With r2SCAN+rVV10, we obtain for AgBr2 [C2/m] an interband ε_2 at 3 eV of 0.93 and an interband ε_2 at 5 eV of 0.80.
Calculations on MgZn2-type ThTc2 with DFT (r2SCAN) yield an interband ε_2 at 3 eV of 27 and an interband ε_2 at 5 eV of 12.
Calculations on Sr2Ag4AuZn3 [P-4m2] with DFT (r2SCAN) yield an interband ε_2 at 3 eV of 2.9 and an interband ε_2 at 5 eV of 3.6.
Calculations on RhPtAg [P4/nmm] with DFT (r2SCAN) yield an interband ε_2 at 3 eV of 14 and an interband ε_2 at 5 eV of 3.8.
With DFT (r2SCAN), we obtain for Mg2Rh [Cmcm] an interband ε_2 at 0.5 eV of 20, an interband ε_2 at 0.75 eV of 22, an interband ε_2 at 1 eV of 35, an interband ε_2 at 1.25 eV of 31, an interband ε_2 at 1.5 eV of 27 and an interband ε_2 at 2 eV of 15.
With DFT (r2SCAN), we obtain for La2Pd2In3 [C2/m] an interband ε_2 at 0.5 eV of 59, an interband ε_2 at 0.75 eV of 61, an interband ε_2 at 1 eV of 39, an interband ε_2 at 1.25 eV of 29, an interband ε_2 at 1.5 eV of 27 and an interband ε_2 at 2 eV of 18.
Calculations on Pd3Zn [I4/mmm] with DFT (r2SCAN) yield an interband ε_2 at 0.5 eV of 71, an interband ε_2 at 0.75 eV of 53, an interband ε_2 at 1 eV of 56, an interband ε_2 at 1.25 eV of 48, an interband ε_2 at 1.5 eV of 29 and an interband ε_2 at 2 eV of 20.
Calculations on Ni6RuPt [P4/mmm] with DFT (r2SCAN) yield an interband ε_2 at 3 eV of 13 and an interband ε_2 at 5 eV of 5.2.
With DFT (r2SCAN), we obtain for Sr2NiPdAl4 [Amm2] an interband ε_2 at 3 eV of 10 and an interband ε_2 at 5 eV of 4.6.
Calculations on ZrOsSi [Pnma] with DFT (r2SCAN) yield an interband ε_2 at 3 eV of 17 and an interband ε_2 at 5 eV of 13.
Calculations on PtAgBi6 [R-3] with r2SCAN+rVV10 yield an interband ε_2 at 0.5 eV of 157, an interband ε_2 at 0.75 eV of 112, an interband ε_2 at 1 eV of 72, an interband ε_2 at 1.25 eV of 48, an interband ε_2 at 1.5 eV of 35 and an interband ε_2 at 2 eV of 21.
Calculations on Mg6Pt5Ag [P2/m] with DFT (r2SCAN) yield an interband ε_2 at 0.5 eV of 86, an interband ε_2 at 0.75 eV of 40, an interband ε_2 at 1 eV of 26, an interband ε_2 at 1.25 eV of 20, an interband ε_2 at 1.5 eV of 20 and an interband ε_2 at 2 eV of 15.
Calculations on W2RhIr [Pmmm] with DFT (r2SCAN) yield an interband ε_2 at 3 eV of 23 and an interband ε_2 at 5 eV of 14.
Calculations on MgHf2Rh2 [P4/mbm] with DFT (r2SCAN) yield an interband ε_2 at 0.5 eV of 78, an interband ε_2 at 0.75 eV of 41, an interband ε_2 at 1 eV of 27, an interband ε_2 at 1.25 eV of 21, an interband ε_2 at 1.5 eV of 15 and an interband ε_2 at 2 eV of 13.
With DFT (r2SCAN), we obtain for La2RhZn [P21/m] an interband ε_2 at 0.5 eV of 90, an interband ε_2 at 0.75 eV of 58, an interband ε_2 at 1 eV of 43, an interband ε_2 at 1.25 eV of 30, an interband ε_2 at 1.5 eV of 20 and an interband ε_2 at 2 eV of 15.
With DFT (r2SCAN), we obtain for Ga6Al [P4/nbm] an interband ε_2 at 0.5 eV of 191, an interband ε_2 at 0.75 eV of 110, an interband ε_2 at 1 eV of 85, an interband ε_2 at 1.25 eV of 80, an interband ε_2 at 1.5 eV of 69 and an interband ε_2 at 2 eV of 33.